First-principles data

crystal  symmetry  functional  remark  result
cubic Ta6AlSb  #200  DFT-r2SCAN  -  unit cell volume 143.2 Å³; number of formula units Z 1
C7F5N  Pc  r²SCAN+D3(BJ)  -  unit cell volume 328.6 Å³; number of formula units Z 2
tetragonal MnNi6In  #123  DFT-PBEsol  -  unit cell volume (Z = 1) 92.92 Å³; volume per atom 11.61 Å³
rhombohedral NaBiF6  #148  DFT (LDA)  doubtful: it relaxed to a cell whose proportions differ from the given one's by over 8%  unit cell volume (hexagonal axes) 318.8 Å³; number of formula units Z 3
cubic Ag  #225  DFT-PBEsol  -  unit cell volume 66.56 Å³; number of atoms in the cell 4; volume per atom 16.64 Å³
trigonal GaB2Al3Sb6  #157  DFT-PBEsol  -  unit cell volume 300.3 Å³; number of formula units Z 1
monoclinic HgTlInSnI4  #8  BLYP  doubtful: it relaxed to a cell whose proportions differ from the given one's by over 8%  unit cell volume 819.1 Å³; number of atoms in the cell 16
monoclinic Cs3InSb2  #12  r²SCAN+rVV10  -  unit cell volume (48 atoms) 2109 Å³; volume per atom 43.94 Å³
monoclinic LiNiGe3O8  #7  PBE+U  -  unit cell volume (26 atoms) 360.4 Å³; volume per atom 13.86 Å³
rhombohedral Hf4CN3  #166  DFT-PBEsol  -  unit cell volume (hexagonal axes, Z = 3) 279.1 Å³; volume per atom 11.63 Å³
tetragonal TiSiO4  #119  DFT-r2SCAN  -  unit cell volume 120.7 Å³; number of atoms in the cell 12; volume per atom 10.06 Å³
AgCdAlTe3  Cm  DFT-HSE06  -  unit cell volume 388.3 Å³; number of atoms in the cell 12
tetragonal TaMo2MnRu2  #139  DFT-PBEsol  -  unit cell volume 342.9 Å³; number of atoms in the cell 24
BaBiMgF7  P21/c  DFT-r2SCAN  -  unit cell volume 586.0 Å³; number of atoms in the cell 40
Nb2Sn  I4/mmm  DFT-r2SCAN  -  unit cell volume 115.0 Å³; number of formula units Z 2
trigonal Cu12SbO4(PO4)3  #156  r²SCANh  -  unit cell volume (Z = 1) 377.6 Å³; volume per atom 11.80 Å³